## tetragonal LiSc4O5 in I4/m, tetragonal
r²SCAN+rVV10 results
volume of the conventional unit cell (Z = 2): 208.2 Å³

## Ca8HgGe15O40 in Cm
r²SCANh results
conventional cell volume (Z = 2): 1399 Å³

## tetragonal MnFeSi4 in I422, tetragonal
MACE-MPA-0 (machine-learned potential) results
unit cell volume (Z = 2): 150.6 Å³
volume per atom: 12.55 Å³

## orthorhombic BaSrZrTiO6 in Pmm2, orthorhombic
rigid-ion Morse (force field) results
remark: doubtful
volume of the conventional unit cell (10 atoms): 134.9 Å³

## W2MoO9 in P-3m1
DFT-PBEsol results
conventional cell volume: 164.9 Å³
number of atoms in the cell: 12

## monoclinic HfTiSe4 in C2, monoclinic
rVV10 results
cell volume V: 1162 Å³
number of atoms in the cell: 48
volume per atom: 24.21 Å³

## monoclinic Na2SbAsSe4 in Pc, monoclinic
DFT-r2SCAN results
unit cell volume (Z = 2): 442.2 Å³

## trigonal Mo2ZrS3Te3 in P3m1, trigonal
r²SCAN+rVV10 results
cell volume: 207.7 Å³
number of formula units Z: 1

## tetragonal UCuSb2 in P4/nmm, tetragonal
DFT-HSE06 results
conventional cell volume: 182.1 Å³
number of atoms in the cell: 8

## MgLa3O in Pm-3m
DFT-r2SCAN results
unit cell volume (5 atoms): 134.5 Å³

## rhombohedral KFeF6 in R-3, rhombohedral
DFT-r2SCAN results
volume of the conventional unit cell (hexagonal axes, 24 atoms): 320.8 Å³

## cubic Mo6IrAl in Pm-3, cubic
DFT-PBEsol results
cell volume V (8 atoms): 120.0 Å³

## orthorhombic Zn2Cd2STe3 in Cmm2, orthorhombic
DFT-PBEsol results
cell volume: 456.4 Å³
number of atoms in the cell: 16
volume per atom: 28.53 Å³

## cubic HgTe in F-43m, cubic
r²SCAN-L results
volume of the unit cell (8 atoms): 291.5 Å³
volume per atom: 36.44 Å³

## rhombohedral Sc2AsSe in R-3m, rhombohedral
DFT-PBEsol results
conventional cell volume (hexagonal axes, 12 atoms): 237.4 Å³

## cubic Mg3Au in Pm-3n, cubic
DFT-r2SCAN results
unit cell volume: 152.9 Å³
number of atoms in the cell: 8
volume per atom: 19.11 Å³

## orthorhombic Li2Bi2Se3S in Imm2, orthorhombic
PET-OMAD-S (machine-learned potential) results
volume of the conventional unit cell: 367.7 Å³
number of atoms in the cell: 16
volume per atom: 22.98 Å³

## trigonal Mo4Co3Pt3 in P3m1, trigonal
MACE-MPA-0 (machine-learned potential) results
unit cell volume: 143.3 Å³
number of formula units Z: 1

## monoclinic Rb3Cu8S6 in C2/m, monoclinic
DFT-PBE results
unit cell volume: 674.2 Å³
number of formula units Z: 2
volume per atom: 19.83 Å³

## trigonal MoMnGaN in P-3m1, trigonal
DFT-r2SCAN results
unit cell volume (8 atoms): 97.52 Å³

## monoclinic Ca2BN in C2/m, monoclinic
DFT-r2SCAN results
unit-cell volume (Z = 4): 317.4 Å³

## orthorhombic HfNb3O8 in Immm, orthorhombic
DFT-r2SCAN results
unit cell volume (Z = 2): 287.5 Å³

## rhombohedral MoSeTe in R3m, rhombohedral
PET-OMat-S+D3(BJ) (machine-learned potential) results
unit cell volume (hexagonal axes): 196.3 Å³
number of formula units Z: 3
volume per atom: 21.81 Å³

## monoclinic AmI2 in P2_1/c, monoclinic
DFT-r2SCAN results
volume of the unit cell (Z = 4): 493.0 Å³

## tetragonal Ba8Bi4O3 in I4/mmm, tetragonal
r²SCAN+rVV10 results
volume of the conventional unit cell: 1049 Å³
number of formula units Z: 2

## cubic Ru5Ni3 in Im-3m, cubic
AM05 results
unit-cell volume (16 atoms): 197.3 Å³
volume per atom: 12.33 Å³

## orthorhombic Sn2GeSiN4 in Pma2, orthorhombic
SevenNet-0 (machine-learned potential) results
cell volume: 220.7 Å³
number of formula units Z: 2

## rhombohedral Hf3SSe5 in R3, rhombohedral
PET-OMat-S+D3(BJ) (machine-learned potential) results
conventional cell volume (hexagonal axes, Z = 3): 644.8 Å³
volume per atom: 23.88 Å³

## CoAuInSb in P2/m
SevenNet-0 (machine-learned potential) results
unit cell volume: 161.8 Å³
number of formula units Z: 2

## monoclinic CoInTeO5 in P2_1, monoclinic
r²SCAN+U+rVV10 results
unit cell volume: 376.6 Å³
number of formula units Z: 4

## trigonal Al3PSb2 in P3m1, trigonal
DFT-PBEsol results
volume of the conventional unit cell (6 atoms): 156.4 Å³

## post-perovskite NaMgF3
DFT (LDA) results
volume of the conventional unit cell: 208.8 Å³
number of formula units Z: 4